r2SCAN+U and HSE06 run on zinc nickel iron oxide ZnNiFe4O8 (R3m, #160) finished: maximum thickness-shear electromechanical coupling coefficient k² = 0.2 %, largest effective e_31 of a substrate-clamped film = 0.21 C/m2, energy-harvesting figure of merit FOM_max = 0.32 GPa
r²SCAN run on 2H-ZnSe finished: maximum thickness-shear electromechanical coupling coefficient k² = 0.1 %, largest effective e_31 of a substrate-clamped film = 0.06 C/m2, energy-harvesting figure of merit FOM_max = 0 GPa
r2SCAN+rVV10 and r2SCAN run on SrCuPS4 (I-4) finished: maximum thickness-shear electromechanical coupling coefficient k² = 16.6 %, largest effective e_31 of a substrate-clamped film = 0.88 C/m2, energy-harvesting figure of merit FOM_max = 8.8 GPa
r2SCAN and HSE06 run on zinc blende MnSe (F-43m, #216) finished: maximum thickness-shear electromechanical coupling coefficient k² = 0.5 %, largest effective e_31 of a substrate-clamped film = 0.09 C/m2, energy-harvesting figure of merit FOM_max = 0.13 GPa
r²SCAN run on barium magnesium oxide BaMgO2 (P3121, #152) finished: maximum thickness-shear electromechanical coupling coefficient k² = 8.9 %, largest effective e_31 of a substrate-clamped film = 0.95 C/m2, energy-harvesting figure of merit FOM_max = 8.6 GPa
r²SCAN run on Zn4SeS3 (R3m, #160) finished: maximum thickness-shear electromechanical coupling coefficient k² = 0.2 %, largest effective e_31 of a substrate-clamped film = 0.09 C/m2, energy-harvesting figure of merit FOM_max = 0.1 GPa
r2SCAN+U and HSE06 run on NiCO4 (P21) finished: maximum thickness-shear electromechanical coupling coefficient k² = 0.3 %, largest effective e_31 of a substrate-clamped film = 0.21 C/m2, energy-harvesting figure of merit FOM_max = 0.6 GPa
r2SCAN+rVV10 and r2SCAN run on magnesium cadmium telluride MgCd3Te4 (Amm2, #38) finished: maximum thickness-shear electromechanical coupling coefficient k² = 0.8 %, largest effective e_31 of a substrate-clamped film = 0.12 C/m2, energy-harvesting figure of merit FOM_max = 0.2 GPa
r2SCAN+rVV10 and r2SCAN run on cadmium beryllium telluride Cd4BeTe5 (I-4, #82) finished: maximum thickness-shear electromechanical coupling coefficient k² = 0.3 %, largest effective e_31 of a substrate-clamped film = 0.09 C/m2, energy-harvesting figure of merit FOM_max = 0.1 GPa
r2SCAN+rVV10 and r2SCAN run on PdSeS (P212121, #19) finished: maximum thickness-shear electromechanical coupling coefficient k² = 0.0 %, largest effective e_31 of a substrate-clamped film = 0.03 C/m2, energy-harvesting figure of merit FOM_max = 0.01 GPa
r2SCAN+rVV10 and r2SCAN run on PdP2S6 (C2, #5) finished: maximum thickness-shear electromechanical coupling coefficient k² = 1.4 %, largest effective e_31 of a substrate-clamped film = 0.34 C/m2, energy-harvesting figure of merit FOM_max = 0.86 GPa
r²SCAN run on CdBeSe2 (Pna21) finished: maximum thickness-shear electromechanical coupling coefficient k² = 0.6 %, largest effective e_31 of a substrate-clamped film = 0.17 C/m2, energy-harvesting figure of merit FOM_max = 0.3 GPa
r²SCAN run on Li8N2Se (I41md, #109) finished: maximum thickness-shear electromechanical coupling coefficient k² = 6.0 %, largest effective e_31 of a substrate-clamped film = 0.64 C/m2, energy-harvesting figure of merit FOM_max = 2.4 GPa
r²SCAN run on NdKP4O12 (P21, #4) finished: maximum thickness-shear electromechanical coupling coefficient k² = 1.4 %, largest effective e_31 of a substrate-clamped film = 0.25 C/m2, energy-harvesting figure of merit FOM_max = 0.98 GPa
r²SCAN run on GeO2 (Pna21, #33) finished: maximum thickness-shear electromechanical coupling coefficient k² = 7.6 %, largest effective e_31 of a substrate-clamped film = 0.28 C/m2, energy-harvesting figure of merit FOM_max = 1.8 GPa
r²SCAN run on GaZnPS (R3m, #160) finished: maximum thickness-shear electromechanical coupling coefficient k² = 0.0 %, largest effective e_31 of a substrate-clamped film = 0.04 C/m2, energy-harvesting figure of merit FOM_max = 0 GPa